HfSb (space group P213, No. 198)
functional: PBEsol
shear modulus of elasticity: 63 GPa
E: 161 GPa

PbS (lead sulfide) (space group P21/m, No. 11)
functional: r²SCAN+rVV10
shear modulus of elasticity: 11.0 GPa
E: 28.9 GPa
Poisson's ratio σ: 0.32
density: 6.82 g/cc
hydrostatic bulk modulus: 25.9 GPa
universal anisotropy index A^U: 4.7
measured: PbS (Fm-3m): Poisson's ratio 0.267 (isotropic-solid value); PbS (cubic, Fm-3m): Young's modulus 84 GPa (polycrystal, 293 K); PbS (galena, Fm-3m): shear modulus 31.9 GPa (single crystal, 298 K), bulk modulus 58.6 GPa (298 K, adiabatic, from single-crystal constants); PbS (rock salt, Fm-3m): density 7.6 g/cm³ (300 K)

B6S (space group Pbcm, No. 57)
functional: r²SCAN+rVV10
shear modulus of elasticity: 148 GPa
E: 337 GPa

Na2S (space group Pnma)
functional: r2SCAN
shear modulus of elasticity: 14.4 GPa
E: 37.5 GPa
Poisson's ratio σ: 0.30
density: 2.04 g/cc
hydrostatic bulk modulus: 30.9 GPa
universal anisotropy index A^U: 1.8
measured: Na2S (Fm-3m): density 1.856 g/cm³ (293 K); Na2S (antifluorite, Fm-3m): bulk modulus 49.4 GPa (isothermal, literature value used as model input)

Sc2Te3 (scandium(III) telluride) (space group Fddd, No. 70)
functional: r2SCAN
shear modulus of elasticity: 26 GPa
E: 64 GPa

MgInMoO4 (space group Imma)
functional: r²SCAN+U
shear modulus of elasticity: 58.4 GPa
E: 155 GPa
Poisson's ratio σ: 0.33
density: 5.69 g/cc
hydrostatic bulk modulus: 150 GPa
universal anisotropy index A^U: 0.16

Cu5Cr2O10 (space group P-1)
functional: r²SCAN+U
shear modulus of elasticity: 30.2 GPa
E: 79.1 GPa
Poisson's ratio σ: 0.31
density: 4.76 g/cc
hydrostatic bulk modulus: 59.8 GPa
universal anisotropy index A^U: 1.7

tetradymite Bi2Te2S
functional: r²SCAN+rVV10
shear modulus of elasticity: 18.4 GPa
E: 46.0 GPa
Poisson's ratio σ: 0.25
density: 7.33 g/cc
hydrostatic bulk modulus: 27.3 GPa
universal anisotropy index A^U: 1.8
measured: density 7.581 g/cm³ (tetradymite, natural mineral)

La6Ir2PtAu3 (space group C2/m, No. 12)
functional: r2SCAN
shear modulus of elasticity: 25.8 GPa
E: 68.6 GPa
Poisson's ratio σ: 0.33
density: 9.84 g/cc
hydrostatic bulk modulus: 66.1 GPa
universal anisotropy index A^U: 0.77

Y3Au2Al4 (space group C2/m, No. 12)
functional: r2SCAN
shear modulus of elasticity: 56.8 GPa
E: 140 GPa
Poisson's ratio σ: 0.24
density: 6.68 g/cc
hydrostatic bulk modulus: 85.3 GPa
universal anisotropy index A^U: 0.29

GaVO4 (gallium vanadate) (space group P2/c, No. 13)
functional: r2SCAN
shear modulus of elasticity: 13 GPa
E: 29 GPa

KEr2CuS4 (space group Cmcm, No. 63)
functional: r2SCAN
shear modulus of elasticity: 37 GPa
E: 92 GPa